Simulation summary

PBEsol run on Y2ZrO5 (space group No. 63) finished: heat of formation = -3.51 eV per atom
r2SCAN run on (11-21) HfRuP surface (space group No. 189), 2 P termination above 2 Hf and, on the other side, RuP termination above Hf finished: average surface energy = 1.75 J/m², average isotropic surface stress (positive = tensile) = 1.5 N/m
r2SCAN run on La0.8Al0.2O1.5/Ge gate stack (remark: a learned potential made the glass; this method failed its lab check) finished: insulator density = 5.614 g/cm³, optical permittivity of the dielectric = 3.909
r2SCAN run on Ni6Ge2B (space group No. 189) finished: heat of formation = -0.28 eV per atom